DFT results

formula; space group; theory; result
ZrTiCuZn; Pma2; r2SCAN; density 6.81 g/cm³
monoclinic Lu2SCl4; C2/c, #15; r2SCAN+U ΔSCF, scaled to measurement; estimated energy of Ce³⁺'s lowest 4f-5d absorption 3.37 eV
tetragonal Cu2CdSnS4(103)/tetragonal CuGaSe2(103); -; r2SCAN+rVV10 with HSE06 band edges; "valence offset (film less substrate) -0.242 eV; conduction offset (film less substrate) -0.536 eV"
Sn3Si2; Imma; HSE06; energy of formation 0.16 eV per atom